Simulation summary

Cs2KSb2 [C2/c] was studied in r2SCAN+rVV10, where its energy above hull equals 72 meV/atom, its cohesive energy equals 2.15 eV/atom, its states at Fermi level equals 0.28 per eV per atom, its unenhanced Sommerfeld coefficient equals 3.35 mJ/(mol K²), its density equals 3.82 g/cm³ and its formation energy with spin-orbit coupling equals -0.548 eV/atom.